Calculations on substitutional Ga on the Al site adjacent to substitutional Ga on the Al site in theta-aluminium oxide in C2/m with PBE0 (remark: some electrons of Ga_Al–Ga_Al(-2) may be the host's own; the host may rearrange around Ga_Al–Ga_Al(-2)) yield a trap level Et − Ev (0/2−) of 6.92 eV.

Calculations on ordered CdSi0.5Ge0.5N2 in I-4 (periodic 1/1 multilayer) with r²SCAN yield an electron effective mass m* of 0.22 m_0.